Calculated properties

## UIrGe2 (Immm)
DFT-r2SCAN results
nearest neighbours (Ge–Ge): 2.44 Å
nearest neighbours (Ir–Ge): 2.47 Å
nearest neighbours (U–Ge): 2.97 Å
nearest neighbours (U–Ir): 3.18 Å

## Fe8RhS8 (Fmmm)
DFT-r2SCAN results
nearest neighbours (Fe–S): 2.27 Å
nearest neighbours (Rh–S): 2.42 Å

## Zr4FeZn3 (P4/mmm)
DFT-r2SCAN results
nearest neighbours (Zr–Fe): 2.79 Å
nearest neighbours (Zr–Zn): 2.87 Å

## Sr2Hf7O16 (R-3)
DFT-r2SCAN results
nearest neighbours (Hf–O): 2.03 Å
nearest neighbours (Sr–O): 2.56 Å

## Mg5In2 (Ibam)
DFT-r2SCAN results
nearest neighbours (Mg–In): 2.94 Å

## SmRh2Ge2 (I4/mmm)
DFT-r2SCAN results
nearest neighbours (Rh–Ge): 2.45 Å
nearest neighbours (Sm–Ge): 3.19 Å

## Sr3Ag4Au2 (C2/m)
DFT-r2SCAN results
nearest neighbours (Ag–Ag): 2.72 Å
nearest neighbours (Ag–Au): 2.75 Å
nearest neighbours (Sr–Ag): 3.34 Å
nearest neighbours (Sr–Au): 3.35 Å

## CuRuO4 (P21/c)
DFT-r2SCAN results
nearest neighbours (Ru–O): 1.88 Å
nearest neighbours (Cu–O): 1.94 Å

## Li6Rh2O7 (P-1)
DFT-r2SCAN results
nearest neighbours (Li–O): 1.90 Å
nearest neighbours (Rh–O): 1.91 Å

## RbTeSe (C2)
r2SCAN+rVV10 results
nearest neighbours (Te–Se): 2.55 Å
nearest neighbours (Rb–Se): 3.46 Å

## BaB4O7 (Pmn21)
DFT-r2SCAN results
nearest neighbours (B–O): 1.41 Å
nearest neighbours (Ba–O): 2.66 Å

## Cs3Np3SnSe8 (R-3m)
r2SCAN+rVV10 results
nearest neighbours (Sn–Se): 2.87 Å
nearest neighbours (Np–Se): 2.90 Å
nearest neighbours (Cs–Se): 3.59 Å